First-principles data

We ran DFT-PBEsol on intermetallic EuScZn4 (Pmmm) (remark: another spin order may be lower) and found that its total magnetic moment is 6.95 μB per formula unit.